{"compound": "monoclinic Sb2Se3", "space_group": "P2_1/m, No. 11", "method": "LAK", "unit cell volume [Å³]": 320.8, "number of atoms in the cell": 10}
{"compound": "pyrite-type PtAs2", "method": "LDA", "unit cell volume (12 atoms) [Å³]": 210.2}
{"compound": "orthorhombic NbB4", "space_group": "Immm, No. 71", "method": "PET-OMat-S (machine-learned potential)", "cell volume V [Å³]": 92.22, "number of formula units Z": 2}
{"compound": "cubic KVN2", "space_group": "Fd-3m, No. 227", "method": "r2SCAN", "volume of the unit cell (32 atoms) [Å³]": 554.9, "volume per atom [Å³]": 17.34}